{"compound": "Br5Cs2In", "space_group": "P4/mmm, #123", "method": "r²SCAN+rVV10", "unit cell volume (8 atoms) [Å³]": 317.5}
{"compound": "Pt7Rh3", "space_group": "C2/m, #12", "method": "PET-MAD-S 1.6 (machine-learned potential)", "unit cell volume (20 atoms) [Å³]": 297.7}
{"compound": "NSbSc", "space_group": "I4/mmm, #139", "method": "r²SCAN+rVV10", "cell volume V (Z = 4) [Å³]": 224.3}
{"compound": "CeFeGe3", "space_group": "I4mm, #107", "method": "r2SCAN", "cell volume V (10 atoms) [Å³]": 185.6, "volume per atom [Å³]": 18.56}
{"compound": "TaWSe2Te2", "space_group": "P3m1", "method": "r²SCAN+rVV10", "conventional cell volume (6 atoms) [Å³]": 143.8}
{"compound": "Sn2Cu", "space_group": "I4/mcm", "method": "PBEsol", "volume of the unit cell (12 atoms) [Å³]": 244.1}
{"compound": "FeGeIrMo", "space_group": "R3m, #160", "method": "r2SCAN", "volume of the conventional unit cell (hexagonal axes) [Å³]": 166.2, "number of formula units Z": 3}
{"compound": "AsInSr", "space_group": "P-6m2, #187", "method": "PET-OMAD-S (machine-learned potential)", "volume of the conventional unit cell (Z = 1) [Å³]": 83.09}
{"compound": "Al2In3N5", "space_group": "I-4m2, #119", "method": "r²SCAN+D4", "volume of the conventional unit cell [Å³]": 264.3, "number of formula units Z": 2, "volume per atom [Å³]": 13.21}
{"compound": "In3RhGa2", "space_group": "Immm", "method": "HSEsol", "unit-cell volume [Å³]": 233.0, "number of formula units Z": 2}
{"compound": "AlCa2Ga3Zn4", "space_group": "C222, #21", "method": "LDA", "volume of the conventional unit cell [Å³]": 355.7, "number of formula units Z": 2, "volume per atom [Å³]": 17.79}
{"compound": "BGaTi2", "space_group": "P63/mmc, #194", "method": "PBEsol", "unit cell volume [Å³]": 115.1, "number of formula units Z": 2, "volume per atom [Å³]": 14.39}
{"compound": "B4Hf2Nb", "space_group": "Immm, #71", "method": "PET-MAD-S 1.6 (machine-learned potential)", "unit cell volume [Å³]": 156.9, "number of atoms in the cell": 14}
{"compound": "LaNiRuSi2", "space_group": "P4/nmm, #129", "method": "r2SCAN", "cell volume V [Å³]": 168.7, "number of formula units Z": 2}
{"compound": "C2Hf8N3", "space_group": "C2/m, #12", "method": "r2SCAN", "unit-cell volume (26 atoms) [Å³]": 378.8, "volume per atom [Å³]": 14.57}
{"compound": "Cu4SSe", "space_group": "Amm2, #38", "method": "PBE", "cell volume [Å³]": 213.1, "number of formula units Z": 2}
{"compound": "C14H8S2", "space_group": "P21/c", "method": "HSE06+D3(BJ)", "unit cell volume [Å³]": 519.5, "number of formula units Z": 2, "volume per atom [Å³]": 10.82}
{"compound": "O8Si3Sn", "space_group": "C2/m, #12", "method": "PBE", "conventional cell volume [Å³]": 218.8, "number of formula units Z": 2}
{"compound": "Na", "space_group": "Im-3m, #229", "method": "r2SCAN", "unit cell volume (2 atoms) [Å³]": 75.47}
{"compound": "monoclinic wolframite-type CuO4W", "space_group": "P2/c, #13", "method": "r2SCAN", "remark": "not the ground state", "conventional cell volume (Z = 2) [Å³]": 130.3}
{"compound": "beta-Sn", "space_group": "I41/amd, #141", "method": "PBEsol", "cell volume V [Å³]": 107.4, "number of atoms in the cell": 4}
{"compound": "Cr2GaB", "space_group": "P63/mmc", "method": "PBEsol", "unit-cell volume [Å³]": 88.80, "number of atoms in the cell": 8}
{"compound": "H3HfNi", "space_group": "R-3c, #167", "method": "r2SCAN", "unit cell volume (hexagonal axes, Z = 6) [Å³]": 225.9}
{"compound": "GeHfO8PbSi", "space_group": "P-1, #2", "method": "PET-MAD-S 1.6 (machine-learned potential)", "unit cell volume [Å³]": 130.0, "number of atoms in the cell": 12}